Crystal & Symmetry & Functional & Result \\
\hline
Nb2VB6 & P6/mmm & r2SCAN & niobium 4d density of states at the Fermi energy per eV per niobium atom 0.51; vanadium 3d density of states at the Fermi energy per eV per vanadium atom 1.08; boron 2p density of states at the Fermi energy per eV per boron atom 0.074 \\
vanadium tin antimonide (VSnSb) & Fmmm, No. 69 & r2SCAN & vanadium 3d density of states at the Fermi energy per eV per vanadium atom 0.54; tin 5s density of states at the Fermi energy per eV per tin atom 0.035; tin 5p density of states at the Fermi energy per eV per tin atom 0.15; antimony 5s density of states at the Fermi energy per eV per antimony atom 0.017; antimony 5p density of states at the Fermi energy per eV per antimony atom 0.22 \\
Co2CrGe & P4/mmm & r2SCAN & cobalt 3d density of states at the Fermi energy per eV per cobalt atom 0.21; chromium 3d density of states at the Fermi energy per eV per chromium atom 0.63; germanium 4s density of states at the Fermi energy per eV per germanium atom 0.034; germanium 4p density of states at the Fermi energy per eV per germanium atom 0.065 \\
intermetallic SrSn5 & Immm, No. 71 & r2SCAN & strontium 4d density of states at the Fermi energy per eV per strontium atom 0.28; tin 5s density of states at the Fermi energy per eV per tin atom 0.068; tin 5p density of states at the Fermi energy per eV per tin atom 0.34 \\
intermetallic La2InGa2 & C2/m, No. 12 & r2SCAN & lanthanum 5d density of states at the Fermi energy per eV per lanthanum atom 0.55; lanthanum 4f density of states at the Fermi energy per eV per lanthanum atom 0.052; indium 5s density of states at the Fermi energy per eV per indium atom 0.017; indium 5p density of states at the Fermi energy per eV per indium atom 0.15; gallium 4s density of states at the Fermi energy per eV per gallium atom 0.028; gallium 4p density of states at the Fermi energy per eV per gallium atom 0.16 \\
intermetallic TiTaMo & Cmcm, No. 63 & r2SCAN & titanium 3d density of states at the Fermi energy per eV per titanium atom 1.18; tantalum 5d density of states at the Fermi energy per eV per tantalum atom 0.62; molybdenum 4d density of states at the Fermi energy per eV per molybdenum atom 0.72 \\
calcium iridium germanide (Ca3Ir4Ge4) & I-43m, No. 217 & r2SCAN & calcium 3d density of states at the Fermi energy per eV per calcium atom 0.40; iridium 5d density of states at the Fermi energy per eV per iridium atom 0.61; germanium 4s density of states at the Fermi energy per eV per germanium atom 0.064; germanium 4p density of states at the Fermi energy per eV per germanium atom 0.42 \\
strontium calcium copper germanide (SrCaCu4Ge2) & P-6m2, No. 187 & r2SCAN & strontium 4d density of states at the Fermi energy per eV per strontium atom 0.40; calcium 3d density of states at the Fermi energy per eV per calcium atom 0.35; copper 3d density of states at the Fermi energy per eV per copper atom 0.076; germanium 4s density of states at the Fermi energy per eV per germanium atom 0.029; germanium 4p density of states at the Fermi energy per eV per germanium atom 0.29 \\
intermetallic Co3Ni2Rh & Fddd, No. 70 & r2SCAN & cobalt 3d density of states at the Fermi energy per eV per cobalt atom 0.77; nickel 3d density of states at the Fermi energy per eV per nickel atom 0.73; rhodium 4d density of states at the Fermi energy per eV per rhodium atom 0.54 \\
hafnium titanium carbide (HfTi5C4) & C2/m, No. 12 & r2SCAN & hafnium 5d density of states at the Fermi energy per eV per hafnium atom 0.17; titanium 3d density of states at the Fermi energy per eV per titanium atom 0.95; carbon 2p density of states at the Fermi energy per eV per carbon atom 0.11 \\
intermetallic SrLa4Zn5 & P4/mmm, No. 123 & r2SCAN & strontium 4d density of states at the Fermi energy per eV per strontium atom 0.63; lanthanum 5d density of states at the Fermi energy per eV per lanthanum atom 1.21; lanthanum 4f density of states at the Fermi energy per eV per lanthanum atom 0.13; zinc 3d density of states at the Fermi energy per eV per zinc atom 0.013 \\
MoCrP2 & P63/mmc & r2SCAN & molybdenum 4d density of states at the Fermi energy per eV per molybdenum atom 0.42; chromium 3d density of states at the Fermi energy per eV per chromium atom 0.56; phosphorus 3p density of states at the Fermi energy per eV per phosphorus atom 0.093 \\
Sc2AuSi2 & C2/m & r2SCAN & scandium 3d density of states at the Fermi energy per eV per scandium atom 0.91; gold 5d density of states at the Fermi energy per eV per gold atom 0.096; silicon 3p density of states at the Fermi energy per eV per silicon atom 0.19 \\
bismuth platinum oxide (BiPt3O8) & P63mc, No. 186 & r2SCAN & bismuth 6s density of states at the Fermi energy per eV per bismuth atom 0.24; bismuth 6p density of states at the Fermi energy per eV per bismuth atom 0.036; platinum 5d density of states at the Fermi energy per eV per platinum atom 0.19; oxygen 2p density of states at the Fermi energy per eV per oxygen atom 0.17 \\
vanadium gallium arsenide (V12Ga3As) & Pmmm, No. 47 & r2SCAN & vanadium 3d density of states at the Fermi energy per eV per vanadium atom 1.44; gallium 4s density of states at the Fermi energy per eV per gallium atom 0.021; gallium 4p density of states at the Fermi energy per eV per gallium atom 0.29; arsenic 4s density of states at the Fermi energy per eV per arsenic atom 0.019; arsenic 4p density of states at the Fermi energy per eV per arsenic atom 0.13 \\
Sb2Te3 & Fdd2, No. 43 & r2SCAN+rVV10 & antimony 5s density of states at the Fermi energy per eV per antimony atom 0.008; antimony 5p density of states at the Fermi energy per eV per antimony atom 0.038; tellurium 5s density of states at the Fermi energy per eV per tellurium atom 0.002; tellurium 5p density of states at the Fermi energy per eV per tellurium atom 0.033 \\
intermetallic Mg6CuZn & I4/mmm, No. 139 & r2SCAN & copper 3d density of states at the Fermi energy per eV per copper atom 0.060; zinc 3d density of states at the Fermi energy per eV per zinc atom 0.005 \\
cesium copper americium sulfide (CsCuAm2S4) & Cmcm, No. 63 & r2SCAN+rVV10 & copper 3d density of states at the Fermi energy per eV per copper atom 0.29; americium 6d density of states at the Fermi energy per eV per americium atom 0.082; americium 5f density of states at the Fermi energy per eV per americium atom 1.58; sulfur 3p density of states at the Fermi energy per eV per sulfur atom 0.27 \\
intermetallic Y2Ni3ZnGa4 & P-4m2, No. 115 & r2SCAN & yttrium 4d density of states at the Fermi energy per eV per yttrium atom 0.78; nickel 3d density of states at the Fermi energy per eV per nickel atom 0.60; zinc 3d density of states at the Fermi energy per eV per zinc atom 0.018; gallium 4s density of states at the Fermi energy per eV per gallium atom 0.030; gallium 4p density of states at the Fermi energy per eV per gallium atom 0.48 \\
Ba2InTeO6 & Fm-3m & r2SCAN & barium 5d density of states at the Fermi energy per eV per barium atom 0.002; indium 5s density of states at the Fermi energy per eV per indium atom 0.061; indium 5p density of states at the Fermi energy per eV per indium atom 0.069; tellurium 5s density of states at the Fermi energy per eV per tellurium atom 0.28; tellurium 5p density of states at the Fermi energy per eV per tellurium atom 0.014; oxygen 2p density of states at the Fermi energy per eV per oxygen atom 0.084 \\
La2Zn3In5 & Ibam & r2SCAN & lanthanum 5d density of states at the Fermi energy per eV per lanthanum atom 0.49; lanthanum 4f density of states at the Fermi energy per eV per lanthanum atom 0.11; zinc 3d density of states at the Fermi energy per eV per zinc atom 0.007; indium 5s density of states at the Fermi energy per eV per indium atom 0.048; indium 5p density of states at the Fermi energy per eV per indium atom 0.19 \\
intermetallic V5Ni4Pd & P4/mmm, No. 123 & r2SCAN & vanadium 3d density of states at the Fermi energy per eV per vanadium atom 0.91; nickel 3d density of states at the Fermi energy per eV per nickel atom 0.66; palladium 4d density of states at the Fermi energy per eV per palladium atom 0.29 \\
yttrium palladium platinum silicide (Y2PdPt3Si4) & P-4m2, No. 115 & r2SCAN & yttrium 4d density of states at the Fermi energy per eV per yttrium atom 0.65; palladium 4d density of states at the Fermi energy per eV per palladium atom 0.37; platinum 5d density of states at the Fermi energy per eV per platinum atom 0.27; silicon 3p density of states at the Fermi energy per eV per silicon atom 0.34 \\
intermetallic CaMg4Rh & Pmma, No. 51 & r2SCAN & calcium 3d density of states at the Fermi energy per eV per calcium atom 0.63; rhodium 4d density of states at the Fermi energy per eV per rhodium atom 0.45 \\
intermetallic ScRh4 & I4/m, No. 87 & r2SCAN & scandium 3d density of states at the Fermi energy per eV per scandium atom 0.32; rhodium 4d density of states at the Fermi energy per eV per rhodium atom 1.07 \\
ScNi5P2 & Immm & r2SCAN & scandium 3d density of states at the Fermi energy per eV per scandium atom 0.51; nickel 3d density of states at the Fermi energy per eV per nickel atom 0.73; phosphorus 3p density of states at the Fermi energy per eV per phosphorus atom 0.36 \\
CuNb4Te2Se6 & C2/m, No. 12 & r2SCAN+rVV10 & copper 3d density of states at the Fermi energy per eV per copper atom 0.35; niobium 4d density of states at the Fermi energy per eV per niobium atom 0.92; tellurium 5s density of states at the Fermi energy per eV per tellurium atom 0.010; tellurium 5p density of states at the Fermi energy per eV per tellurium atom 0.24; selenium 4p density of states at the Fermi energy per eV per selenium atom 0.18 \\
intermetallic Ti6Ni5Ru & C2/m, No. 12 & r2SCAN & titanium 3d density of states at the Fermi energy per eV per titanium atom 0.80; nickel 3d density of states at the Fermi energy per eV per nickel atom 0.48; ruthenium 4d density of states at the Fermi energy per eV per ruthenium atom 0.23 \\
Ni2Zn & C2/m & r2SCAN & nickel 3d density of states at the Fermi energy per eV per nickel atom 0.82; zinc 3d density of states at the Fermi energy per eV per zinc atom 0.012 \\
yttrium scandium iridium oxide (YSc2IrO8) & Cmmm, No. 65 & r2SCAN & yttrium 4d density of states at the Fermi energy per eV per yttrium atom 0.017; scandium 3d density of states at the Fermi energy per eV per scandium atom 0.026; iridium 5d density of states at the Fermi energy per eV per iridium atom 0.65; oxygen 2p density of states at the Fermi energy per eV per oxygen atom 0.17 \\
scandium platinum selenide (Sc6PtSe2) & P-62m, No. 189 & r2SCAN & scandium 3d density of states at the Fermi energy per eV per scandium atom 1.28; platinum 5d density of states at the Fermi energy per eV per platinum atom 0.23; selenium 4p density of states at the Fermi energy per eV per selenium atom 0.044 \\
La2MgNi3Sn4 & P-4m2 & r2SCAN & lanthanum 5d density of states at the Fermi energy per eV per lanthanum atom 0.56; lanthanum 4f density of states at the Fermi energy per eV per lanthanum atom 0.089; nickel 3d density of states at the Fermi energy per eV per nickel atom 0.54; tin 5s density of states at the Fermi energy per eV per tin atom 0.035; tin 5p density of states at the Fermi energy per eV per tin atom 0.32 \\